A native Cl interstitial in Tm4O7BCl [P21/c] was studied in hybrid DFT (HSE06) (remark: 4f levels left out), where its (+1/0) thermodynamic transition level above the valence band edge equals 1.72 eV and its (+1/0) thermodynamic transition level below the conduction band edge equals 4.82 eV.